Computed values

- HfTiFe₂ (Fm3̄m): r2SCAN meta-GGA 11 component of the elastic stiffness tensor in Voigt notation 390 GPa, 12 component of the elastic stiffness tensor in Voigt notation 93.0 GPa, 44 component of the elastic stiffness tensor in Voigt notation 82.1 GPa
- Cd(VO)₂(PO₄)₂ (Fdd2): r²SCAN+U 44 component of the elastic stiffness tensor in Voigt notation 70.9 GPa, 55 component of the elastic stiffness tensor in Voigt notation 86.5 GPa, 66 component of the elastic stiffness tensor in Voigt notation 80.3 GPa
- Ba₃MnO₅ (I4/mcm): r²SCAN+U 11 component of the elastic stiffness tensor in Voigt notation 116 GPa, 12 component of the elastic stiffness tensor in Voigt notation 48.0 GPa, 13 component of the elastic stiffness tensor in Voigt notation 63.4 GPa, 33 component of the elastic stiffness tensor in Voigt notation 138 GPa, 44 component of the elastic stiffness tensor in Voigt notation 40.5 GPa, 66 component of the elastic stiffness tensor in Voigt notation 37.4 GPa
- RbBaAsS₄ (P2₁/m): r²SCAN+rVV10 11 component of the elastic stiffness tensor in Voigt notation 34.0 GPa, 12 component of the elastic stiffness tensor in Voigt notation 7.5 GPa, 13 component of the elastic stiffness tensor in Voigt notation 12.1 GPa, 22 component of the elastic stiffness tensor in Voigt notation 51.0 GPa, 23 component of the elastic stiffness tensor in Voigt notation 9.8 GPa, 33 component of the elastic stiffness tensor in Voigt notation 26.5 GPa
- GeV₄S₈ (F4̄3m): r2SCAN meta-GGA 11 component of the elastic stiffness tensor in Voigt notation 115 GPa, 12 component of the elastic stiffness tensor in Voigt notation 37.9 GPa, 44 component of the elastic stiffness tensor in Voigt notation 51.8 GPa
- BaPt(SO₄)₂ (C2/m): r2SCAN meta-GGA 46 component of the elastic stiffness tensor in Voigt notation -11.4 GPa
- Rh₃Sn (Pm3̄m): r2SCAN meta-GGA 11 component of the elastic stiffness tensor in Voigt notation 268 GPa, 12 component of the elastic stiffness tensor in Voigt notation 201 GPa, 44 component of the elastic stiffness tensor in Voigt notation 119 GPa
- Sc₂Co₃Rh (P6₃/mmc): r2SCAN meta-GGA 11 component of the elastic stiffness tensor in Voigt notation 238 GPa, 12 component of the elastic stiffness tensor in Voigt notation 130 GPa, 13 component of the elastic stiffness tensor in Voigt notation 90.7 GPa, 33 component of the elastic stiffness tensor in Voigt notation 231 GPa, 44 component of the elastic stiffness tensor in Voigt notation 41.8 GPa